First-principles data

| formula | space group | system | method | electronic specific heat coefficient C_el/T [mJ/(mol K²)] |
|---|---|---|---|---|
| rhombohedral MoNb2TiO6 | #146 | fixed TiV2MoO6 cell | PBEsol+DMFT | 34.13 |
| tetragonal AlInTiHf | #99 | - | PBEsol+DMFT | 10.400 |
| orthorhombic Ru2VTi3Si4 | #38 | uniaxial strain ∥ [010]: +3% | PBEsol+DMFT | 29.98 |
| hexagonal GaMnTiC | #186 | - | PBEsol+DMFT | 7.584 |
| (010)-oriented orthorhombic Al5Co6Ge surface | #65 | 6.0-Å-thick slab | PBEsol+DMFT | 34.04 |
| rhombohedral CoIrNb2 | #166 | - | PBEsol+DMFT | 29.104 |
| hexagonal In3AuNi2Y3 | #189 | - | PBEsol+DMFT | 14.958 |
| L12 TiCo3 | Pm-3m | -1.2% biaxial strain in the (111) plane | PBEsol+DMFT | 23.444 |